First-principles data

AlSbSe₃ [Cmc2₁, no. 36] | r²SCAN and r²SCAN+rVV10 (remark: signs depend on the cell's orientation) | Pockels coefficient (r33): 4.37 pm/V | Pockels coefficient (r42): 4.27 pm/V | Pockels coefficient (r23): 4.22 pm/V | Pockels coefficient (r51): -1.52 pm/V | Pockels coefficient (r13): 0.41 pm/V
cesium cadmium phosphate [P2₁, no. 4] | r²SCAN (remark: signs depend on the cell's orientation) | Pockels coefficient (r32): 0.07 pm/V | Pockels coefficient (r12): -0.03 pm/V
BaIn(BF₄)F₂ [P1, no. 1] | r²SCAN (remark: signs depend on the cell's orientation) | Pockels coefficient (r53): 0.34 pm/V | Pockels coefficient (r51): 0.31 pm/V | Pockels coefficient (r52): 0.22 pm/V | Pockels coefficient (r41): 0.16 pm/V | Pockels coefficient (r63): 0.16 pm/V | Pockels coefficient (r43): -0.10 pm/V
LaMgCuP₂ [P3m1, no. 156] | r²SCAN (remark: signs depend on the cell's orientation) | Pockels coefficient (r13): -1.22 pm/V | Pockels coefficient (r51): -1.02 pm/V | Pockels coefficient (r33): -0.89 pm/V | Pockels coefficient (r22): 0.76 pm/V
La₂CuAlS₅ [Cmc2₁, no. 36] | r²SCAN (remark: signs depend on the cell's orientation) | Pockels coefficient (r33): 1.78 pm/V | Pockels coefficient (r23): 1.25 pm/V | Pockels coefficient (r13): -0.97 pm/V | Pockels coefficient (r42): 0.32 pm/V | Pockels coefficient (r51): 0.16 pm/V
BaGe2P2 [P42mc] | r²SCAN (remark: signs depend on the cell's orientation) | Pockels coefficient (r33): -3.46 pm/V | Pockels coefficient (r51): -0.77 pm/V | Pockels coefficient (r13): -0.35 pm/V
ZnInGaTe2Se2 [P1] | r²SCAN and r²SCAN+rVV10 (remark: signs depend on the cell's orientation) | Pockels coefficient (r23): 0.30 pm/V | Pockels coefficient (r61): 0.29 pm/V | Pockels coefficient (r42): 0.28 pm/V | Pockels coefficient (r13): 0.06 pm/V | Pockels coefficient (r31): 0.03 pm/V | Pockels coefficient (r51): 0.00 pm/V
Cu₃TaTe₂S₂ [Cmm2, no. 35] | r²SCAN (remark: signs depend on the cell's orientation) | Pockels coefficient (r51): -1.65 pm/V | Pockels coefficient (r33): 1.51 pm/V | Pockels coefficient (r13): -1.02 pm/V | Pockels coefficient (r23): 0.28 pm/V | Pockels coefficient (r42): 0.17 pm/V
aluminum selenide [Cc, no. 9] | r²SCAN (remark: signs depend on the cell's orientation) | Pockels coefficient (r33): 1.65 pm/V | Pockels coefficient (r13): -1.64 pm/V | Pockels coefficient (r51): -0.84 pm/V | Pockels coefficient (r42): -0.72 pm/V | Pockels coefficient (r23): -0.49 pm/V | Pockels coefficient (r53): 0.42 pm/V
La2Ti2O7 [P21] | r²SCAN (remark: signs depend on the cell's orientation) | Pockels coefficient (r43): 0.54 pm/V | Pockels coefficient (r41): -0.34 pm/V